{"compound": "delta-yttrium(II) hydride", "space_group": "Fm-3m, No. 225", "method": "MACE-MPA-0 (machine-learned potential)", "unit cell volume [Å³]": 142.4, "number of formula units Z": 4, "volume per atom [Å³]": 11.86}
{"compound": "La2O", "space_group": "P4/mmm", "method": "r2SCAN meta-GGA", "unit cell volume (Z = 1) [Å³]": 69.24}
{"compound": "Zr2Ti2Ag", "space_group": "Cmmm", "method": "EAM (force field)", "unit cell volume [Å³]": 396.0, "number of atoms in the cell": 20, "volume per atom [Å³]": 19.80}
{"compound": "Nb4Mn5Fe3", "space_group": "Amm2, No. 38", "method": "DFT (PBE)", "unit cell volume (24 atoms) [Å³]": 316.6}
{"compound": "Au4Cu", "space_group": "I4/mmm, No. 139", "method": "HSE12", "unit cell volume (Z = 2) [Å³]": 164.6}
{"compound": "lutetium sesquisulfide (Lu2S3)", "space_group": "Fddd, No. 70", "method": "r2SCAN+rVV10", "unit cell volume [Å³]": 1890, "number of formula units Z": 16}
{"compound": "LiNi3Ga4", "space_group": "R-3m", "method": "r2SCAN meta-GGA", "unit cell volume (hexagonal axes, 24 atoms) [Å³]": 292.6}
{"compound": "Ni2Ga2Sn", "space_group": "P3m1, No. 156", "method": "DFT (PBE)", "unit cell volume (Z = 1) [Å³]": 78.25, "volume per atom [Å³]": 15.65}
{"compound": "ordered Zr0.5Ti1.5BS", "space_group": "P3m1, No. 156", "method": "HSE06 hybrid DFT", "unit cell volume (8 atoms) [Å³]": 110.8, "volume per atom [Å³]": 13.85}
{"compound": "Ga8P3NAs4", "space_group": "R3m", "method": "r2SCAN meta-GGA", "unit cell volume (hexagonal axes, 48 atoms) [Å³]": 969.8}
{"compound": "PbSnSe2", "space_group": "R-3m, No. 166", "method": "PET-OMat-S (machine-learned potential)", "unit cell volume (hexagonal axes) [Å³]": 346.8, "number of atoms in the cell": 12}
{"compound": "WCl4", "space_group": "C2/m", "method": "PBE+D3", "unit cell volume (Z = 4) [Å³]": 468.2, "volume per atom [Å³]": 23.41}